Simulation summary

2H-Si0.5Ge0.5 / PET-OMat-S (machine-learned potential) / unit cell volume: 87.79 Å³ / number of atoms in the cell: 4
V6RuGa (P4/mmm) / r2SCAN meta-GGA / conventional cell volume (8 atoms): 106.8 Å³
In3GaAs2Bi2 (Pmm2) / r2SCAN meta-GGA / conventional cell volume: 253.4 Å³ / number of formula units Z: 1
CrN (P-6m2) / GGA-PBE / volume of the unit cell: 16.11 Å³ / number of atoms in the cell: 2
Ru3Pd2Ge2Si3 (Cmmm) / GGA-PBEsol / volume of the unit cell (Z = 2): 267.6 Å³ / volume per atom: 13.38 Å³
Zn3As2 (zinc arsenide) (P42/nmc) / HSE06 hybrid DFT / unit cell volume (Z = 4): 411.0 Å³
RbNaPb2Sb2 (Cm) / HSE06 hybrid DFT / unit-cell volume (12 atoms): 443.1 Å³
YAgTe2 (P-3m1) / r2SCAN+rVV10 / volume of the conventional unit cell: 114.1 Å³ / number of atoms in the cell: 4
bcc Fe (Im-3m) / GGA-PBE / unit cell volume: 22.69 Å³ / number of atoms in the cell: 2
SrCaNCl (P-3m1) / GGA-PBEsol / cell volume V (8 atoms): 163.1 Å³
In2GeSe2 (R3m) / r2SCAN meta-GGA / volume of the conventional unit cell (hexagonal axes): 876.3 Å³ / number of formula units Z: 6
OsP6O12 (R-3) / rev-vdW-DF2 / unit cell volume (hexagonal axes, Z = 3): 794.7 Å³ / volume per atom: 13.94 Å³
Ca2BiI (R-3m) / HSE06 hybrid DFT / conventional cell volume (hexagonal axes, Z = 3): 434.9 Å³
Ge6S2Se3Te (P2/m) / GGA-PBEsol / unit cell volume: 255.8 Å³ / number of formula units Z: 1 / volume per atom: 21.31 Å³
CsSc3ZrS6 (P21/m) / r2SCAN meta-GGA / cell volume (22 atoms): 546.7 Å³
ordered Si0.625Ge0.375O2 (P1) / GGA-PBEsol / cell volume V: 292.7 Å³ / number of atoms in the cell: 24 / volume per atom: 12.19 Å³
SiBPO6 (C2) / r2SCAN meta-GGA / unit-cell volume (Z = 4): 419.0 Å³
HfTiNiSi2 (Pmc21) / HSE06 hybrid DFT / unit cell volume: 146.1 Å³ / number of formula units Z: 2
ordered Ta0.75Nb0.25Al3 (Im-3m) / rev-vdW-DF2 / unit cell volume: 507.3 Å³ / number of atoms in the cell: 32 / volume per atom: 15.85 Å³
NbSiO4 (P1) / r2SCAN meta-GGA / cell volume V (Z = 12): 967.7 Å³ / volume per atom: 13.44 Å³
TiNbMo4 (Cmmm) / r2SCAN meta-GGA / cell volume: 192.1 Å³ / number of atoms in the cell: 12
TiWN2 (P3m1) / GGA-PBE / conventional cell volume (Z = 1): 47.88 Å³
YWN3 (R3c) / r2SCAN meta-GGA / volume of the unit cell (hexagonal axes, 30 atoms): 366.9 Å³
Na3MoO4Cl (P4/nmm) / GGA-PBEsol / unit cell volume: 298.6 Å³ / number of atoms in the cell: 18
Hf4GaBi (I422) / r2SCAN meta-GGA / unit cell volume (Z = 2): 255.8 Å³
Sr2Tl2Se5 (Ima2) / r2SCAN meta-GGA / unit cell volume (Z = 4): 1125 Å³ / volume per atom: 31.25 Å³
Pb2SiC (Cm) / GGA-PBEsol / cell volume (16 atoms): 367.6 Å³
CaYNiSe3 (C2/m) / r2SCAN meta-GGA / volume of the unit cell (24 atoms): 552.7 Å³ / volume per atom: 23.03 Å³
Zr4CoAg (P4/mmm) / r2SCAN meta-GGA / volume of the conventional unit cell (Z = 1): 119.9 Å³
Y5Ir4Ni (P4/mmm) / SevenNet-0 (machine-learned potential) / unit cell volume: 202.2 Å³ / number of atoms in the cell: 10
Mg3Cd2O5 (C2/m) / HSE06 hybrid DFT / volume of the unit cell: 217.5 Å³ / number of formula units Z: 2 / volume per atom: 10.88 Å³
HfTiSe4 (P-4m2) / PET-OMAD-S (machine-learned potential) / unit cell volume: 131.5 Å³ / number of formula units Z: 1